Computed values

compound, space group, method, unit cell volume (hexagonal axes) [Å³], number of formula units Z, volume per atom [Å³]
KYS2, "R-3m, No. 166", DFT-LDA, 288.8, 3, 24.07